Computed values

AuSr2AsO6 [C2/m, monoclinic] was studied in LMBJ (remark: doubtful), where its mh* (harmonic average over directions) equals 3.219 m0. Within TASK, GaIn5P5As [P3m1, trigonal] is found to have a mh* (harmonic average over directions) of 0.241 m0.